Zn$_2$IrLi$_5$ in R$\bar{3}$m, #166 was studied in r²SCAN, where its bulk modulus B$_0$ equals 41 GPa.